Calculated properties

PBE+D3(BJ) run on GaBNP (space group P3m1) finished: volume of the conventional unit cell = 111.2 Å³, number of atoms in the cell = 8
SevenNet-l3i5 (machine-learned potential) run on Sr₂SnFeO₆ (space group Fm3̄m) finished: volume of the conventional unit cell (40 atoms) = 524.7 Å³, volume per atom = 13.12 Å³
MACE-MPA-0 (machine-learned potential) run on Zr₂N₂O (space group Cc) finished: volume of the conventional unit cell = 265.2 Å³, number of formula units Z = 4
r2SCAN run on Ti₂Nb₃Fe₁₀Sn₅ (space group I4/mmm) finished: volume of the conventional unit cell = 588.8 Å³, number of formula units Z = 2, volume per atom = 14.72 Å³
SevenNet-l3i5 (machine-learned potential) run on Zn₃PbS₄ (space group Pm3̄m) finished: volume of the conventional unit cell = 156.6 Å³, number of atoms in the cell = 8, volume per atom = 19.58 Å³
r2SCAN run on W₄H₃ (space group I4̄3d) finished: volume of the conventional unit cell (28 atoms) = 283.9 Å³, volume per atom = 10.14 Å³
r2SCAN+rVV10 run on PbZnSe₂ (space group R3m) finished: volume of the conventional unit cell (hexagonal axes) = 321.3 Å³, number of formula units Z = 3, volume per atom = 26.78 Å³
r2SCAN run on Re₃P (space group I4̄2m) finished: volume of the conventional unit cell (32 atoms) = 445.0 Å³
MACE-MPA-0 (machine-learned potential) run on Ti4In2NO (space group P-3m1) finished: volume of the conventional unit cell = 116.3 Å³, number of atoms in the cell = 8, volume per atom = 14.53 Å³
r2SCAN+rVV10 run on ordered Li₂Hg₀.₂₅Cd₀.₇₅Cl₄ (space group Pm) finished: volume of the conventional unit cell = 570.6 Å³, number of atoms in the cell = 28
PBEsol run on Mg₁₄CuFeO₁₆ (space group P4/mmm) finished: volume of the conventional unit cell = 299.8 Å³, number of formula units Z = 1
r2SCAN run on NbNi5 (space group F-43m) finished: volume of the conventional unit cell (24 atoms) = 278.3 Å³
optB88-vdW run on α-TeO2 (space group P41212) finished: volume of the conventional unit cell = 179.3 Å³, number of formula units Z = 4
PET-OMat-S (machine-learned potential) run on Hf₂VNi₃ (space group R3̄m) finished: volume of the conventional unit cell (hexagonal axes, Z = 3) = 258.6 Å³
AM05 run on Mo₃Ag (space group P2/m) finished: volume of the conventional unit cell = 62.35 Å³, number of formula units Z = 1
r2SCAN run on MgPtGa₂ (space group Cmcm) finished: volume of the conventional unit cell (Z = 4) = 272.3 Å³